Computed values

When antisite Dy on the Na sublattice in monoclinic DyNa₃Cl₆ (space group P2₁/c) (4e site at (0.21, 0.09, 0.74), most favorable growth conditions for the defect) is calculated with r2SCAN+rVV10 with HSE06 band edges, the formation energy (charge +2, Fermi level at VBM) is -8.86 eV, the formation energy (charge +1, Fermi level at VBM) is -3.95 eV, the formation energy (charge 0, Fermi level at VBM) is 1.49 eV, the formation energy (charge -1, Fermi level at VBM) is 7.68 eV and the formation energy (charge -2, Fermi level at VBM) is 14.60 eV. We ran r²SCAN on monoclinic AgFeSc₃ (space group P2₁/m) and found that its magnetization M is 0.07 μB/atom.